Simulation summary

| Compound | Symmetry | Functional | Cell volume V [Å³] | Number of atoms in the cell | Volume per atom [Å³] |
|---|---|---|---|---|---|
| AgCu2RuF8 | P-1 | r²SCAN | 156.7 | 12 | 13.06 |